Calculated properties

tetragonal Hf2ZrPd9 (P4/mmm, tetragonal) | r2SCAN meta-GGA | formation energy: -0.85 eV atom⁻¹